Simulation summary

When Rh2IrAl8 (space group Cm) is calculated with DFT (r2SCAN), the E_hull is 115 meV/atom, the cohesive energy (E_coh) is 4.91 eV/atom, the Fermi-level density of states is 0.30 per eV per atom, the unrenormalized Sommerfeld coefficient γ0 is 7.8 mJ/(mol K²), the calculated density is 6.00 g/cm^3 and the heat of formation with spin-orbit effects included is -0.656 eV/atom. We ran DFT (r2SCAN) on rhombohedral BaLa2Ru (space group R3m, rhombohedral) and found that its E_hull is 66 meV/atom, its cohesive energy (E_coh) is 4.22 eV/atom, its Fermi-level density of states is 0.44 per eV per atom, its unrenormalized Sommerfeld coefficient γ0 is 4.12 mJ/(mol K²) and its calculated density is 5.47 g/cm^3. We ran DFT (r2SCAN) on tetragonal Ca3NbPd12 (space group P4/mmm, tetragonal) and found that its E_hull is 34 meV/atom, its cohesive energy (E_coh) is 4.39 eV/atom, its Fermi-level density of states is 0.51 per eV per atom, its unrenormalized Sommerfeld coefficient γ0 is 19.4 mJ/(mol K²) and its calculated density is 9.31 g/cm^3. We ran DFT (r2SCAN) on NpMnCoP2 (space group I-4m2) and found that its E_hull is 134 meV/atom, its cohesive energy (E_coh) is 4.66 eV/atom, its Fermi-level density of states is 0.50 per eV per atom, its unrenormalized Sommerfeld coefficient γ0 is 5.95 mJ/(mol K²), its calculated density is 9.35 g/cm^3 and its heat of formation with spin-orbit effects included is -0.819 eV/atom. When orthorhombic Rh6AuGa5 (space group Cmmm, orthorhombic) is calculated with DFT (r2SCAN), the E_hull is 20 meV/atom, the cohesive energy (E_coh) is 4.78 eV/atom, the Fermi-level density of states is 0.22 per eV per atom, the unrenormalized Sommerfeld coefficient γ0 is 6.2 mJ/(mol K²), the calculated density is 11.55 g/cm^3 and the heat of formation with spin-orbit effects included is -0.595 eV/atom. We ran r2SCAN+rVV10 on orthorhombic LaY2Bi3 (space group Immm, orthorhombic) and found that its E_hull is 14 meV/atom, its cohesive energy (E_coh) is 4.61 eV/atom, its Fermi-level density of states is 0.11 per eV per atom, its unrenormalized Sommerfeld coefficient γ0 is 1.56 mJ/(mol K²), its calculated density is 7.94 g/cm^3 and its heat of formation with spin-orbit effects included is -1.167 eV/atom. When orthorhombic Zr2InB2 (space group Cmmm, orthorhombic) is calculated with DFT (r2SCAN), the E_hull is 72 meV/atom, the cohesive energy (E_coh) is 5.97 eV/atom, the Fermi-level density of states is 0.33 per eV per atom, the unrenormalized Sommerfeld coefficient γ0 is 3.95 mJ/(mol K²) and the calculated density is 6.89 g/cm^3. We ran DFT (r2SCAN) on tetragonal LaSc5Rh4 (space group P4/mmm, tetragonal) and found that its E_hull is 31 meV/atom, its cohesive energy (E_coh) is 5.42 eV/atom, its Fermi-level density of states is 0.53 per eV per atom, its unrenormalized Sommerfeld coefficient γ0 is 12.4 mJ/(mol K²) and its calculated density is 6.70 g/cm^3. When orthorhombic W2Ru5Ir (space group Amm2, orthorhombic) is calculated with DFT (r2SCAN), the E_hull is 0.0 meV/atom, the cohesive energy (E_coh) is 6.96 eV/atom, the Fermi-level density of states is 0.72 per eV per atom, the unrenormalized Sommerfeld coefficient γ0 is 13.60 mJ/(mol K²), the calculated density is 15.68 g/cm^3 and the heat of formation with spin-orbit effects included is -0.142 eV/atom. We ran DFT (r2SCAN) on monoclinic Mg3Cu4Al2 (space group C2/m, monoclinic) and found that its E_hull is 103 meV/atom, its cohesive energy (E_coh) is 3.23 eV/atom, its Fermi-level density of states is 0.26 per eV per atom, its unrenormalized Sommerfeld coefficient γ0 is 5.49 mJ/(mol K²) and its calculated density is 4.36 g/cm^3. We ran DFT (r2SCAN) on monoclinic La3Ga4Ge2 (space group C2/m, monoclinic) and found that its E_hull is 0.0 meV/atom, its cohesive energy (E_coh) is 4.29 eV/atom, its Fermi-level density of states is 0.32 per eV per atom, its unrenormalized Sommerfeld coefficient γ0 is 6.93 mJ/(mol K²) and its calculated density is 6.59 g/cm^3. We ran DFT (r2SCAN) on orthorhombic Ti2MnSi2 (space group Immm, orthorhombic) and found that its E_hull is 53 meV/atom, its cohesive energy (E_coh) is 5.05 eV/atom, its Fermi-level density of states is 0.29 per eV per atom, its unrenormalized Sommerfeld coefficient γ0 is 3.45 mJ/(mol K²) and its calculated density is 4.74 g/cm^3. When orthorhombic Ni3Pt (space group Pmmn, orthorhombic) is calculated with DFT (r2SCAN), the E_hull is 39 meV/atom, the cohesive energy (E_coh) is 4.96 eV/atom, the Fermi-level density of states is 1.18 per eV per atom, the unrenormalized Sommerfeld coefficient γ0 is 11.12 mJ/(mol K²), the calculated density is 12.96 g/cm^3 and the heat of formation with spin-orbit effects included is -0.048 eV/atom. When CaSc2MgZn4 (space group R-3m) is calculated with DFT (r2SCAN), the E_hull is 85 meV/atom, the cohesive energy (E_coh) is 2.47 eV/atom, the Fermi-level density of states is 0.51 per eV per atom, the unrenormalized Sommerfeld coefficient γ0 is 9.52 mJ/(mol K²) and the calculated density is 4.46 g/cm^3. We ran DFT (r2SCAN) on cubic NiPtCuIn (space group F-43m, cubic) and found that its E_hull is 110 meV/atom, its cohesive energy (E_coh) is 4.36 eV/atom, its Fermi-level density of states is 0.52 per eV per atom, its unrenormalized Sommerfeld coefficient γ0 is 4.96 mJ/(mol K²), its calculated density is 12.47 g/cm^3 and its heat of formation with spin-orbit effects included is -0.190 eV/atom. When Fe4Si (space group I4/m) is calculated with DFT (r2SCAN), the E_hull is 61 meV/atom, the cohesive energy (E_coh) is 4.79 eV/atom, the Fermi-level density of states is 0.47 per eV per atom, the unrenormalized Sommerfeld coefficient γ0 is 5.50 mJ/(mol K²) and the calculated density is 7.19 g/cm^3. We ran DFT (r2SCAN) on CsCl-type iron monosilicide (FeSi) and found that its E_hull is 7 meV/atom, its cohesive energy (E_coh) is 4.94 eV/atom, its Fermi-level density of states is 0.13 per eV per atom, its unrenormalized Sommerfeld coefficient γ0 is 0.60 mJ/(mol K²) and its calculated density is 6.87 g/cm^3. Experimentally, FeSi (cubic, P213) has a Sommerfeld coefficient of 5.1 mJ/(mol K²) (linear term below 0.1 K, from defect-induced carriers). Experimentally, FeSi (fersilicite, P213) has a density of 6.18 g/cm³ (calculated from unit cell, X-ray density). When rhombohedral La6TaO12 (space group R-3, rhombohedral) is calculated with DFT (r2SCAN), the E_hull is 50 meV/atom, the cohesive energy (E_coh) is 6.98 eV/atom, the Fermi-level density of states is 0.52 per eV per atom, the unrenormalized Sommerfeld coefficient γ0 is 23.4 mJ/(mol K²), the calculated density is 6.56 g/cm^3 and the heat of formation with spin-orbit effects included is -3.527 eV/atom. When hexagonal Sc2CrFe3 (space group P63/mmc, hexagonal) is calculated with DFT (r2SCAN), the E_hull is 85 meV/atom, the cohesive energy (E_coh) is 4.29 eV/atom, the Fermi-level density of states is 0.70 per eV per atom, the unrenormalized Sommerfeld coefficient γ0 is 9.96 mJ/(mol K²) and the calculated density is 5.69 g/cm^3. When monoclinic Zr3Fe4As4 (space group Pm, monoclinic) is calculated with DFT (r2SCAN), the E_hull is 104 meV/atom, the cohesive energy (E_coh) is 4.94 eV/atom, the Fermi-level density of states is 0.29 per eV per atom, the unrenormalized Sommerfeld coefficient γ0 is 7.5 mJ/(mol K²) and the calculated density is 7.11 g/cm^3. We ran DFT (r2SCAN) on tetragonal Ca2ScGaO (space group P4/mmm, tetragonal) and found that its E_hull is 81 meV/atom, its cohesive energy (E_coh) is 4.28 eV/atom, its Fermi-level density of states is 0.15 per eV per atom, its unrenormalized Sommerfeld coefficient γ0 is 1.75 mJ/(mol K²) and its calculated density is 3.57 g/cm^3. We ran DFT (r2SCAN) on Ti2TaZn6 (space group P6/mmm) and found that its E_hull is 87 meV/atom, its cohesive energy (E_coh) is 3.07 eV/atom, its Fermi-level density of states is 0.55 per eV per atom, its unrenormalized Sommerfeld coefficient γ0 is 11.61 mJ/(mol K²), its calculated density is 8.25 g/cm^3 and its heat of formation with spin-orbit effects included is -0.161 eV/atom. We ran DFT (r2SCAN) on orthorhombic Ag2Nb3TeS6 (space group Amm2, orthorhombic) and found that its E_hull is 0.0 meV/atom, its cohesive energy (E_coh) is 4.72 eV/atom, its Fermi-level density of states is 0.33 per eV per atom, its unrenormalized Sommerfeld coefficient γ0 is 9.2 mJ/(mol K²), its calculated density is 5.70 g/cm^3 and its heat of formation with spin-orbit effects included is -0.969 eV/atom. When hexagonal Y10In3Bi3 (space group P-62m, hexagonal) is calculated with DFT (r2SCAN), the E_hull is 0.0 meV/atom, the cohesive energy (E_coh) is 4.19 eV/atom, the Fermi-level density of states is 0.42 per eV per atom, the unrenormalized Sommerfeld coefficient γ0 is 15.7 mJ/(mol K²), the calculated density is 6.59 g/cm^3 and the heat of formation with spin-orbit effects included is -0.724 eV/atom.